## monoclinic RbCdSbBr2Cl4 in C2
r²SCAN results
cell volume: 621.2 Å³
number of atoms in the cell: 18
volume per atom: 34.51 Å³

## SnSi4 in R-3m
AM05 results
volume of the conventional unit cell (hexagonal axes): 683.3 Å³
number of atoms in the cell: 30
volume per atom: 22.78 Å³

## trigonal ZrVBr6 in P-31m
r2SCAN+D3(BJ)-ATM results
volume of the conventional unit cell (Z = 1): 244.4 Å³

## monoclinic SrZnIn in C2/m
r²SCAN results
cell volume V: 318.5 Å³
number of atoms in the cell: 12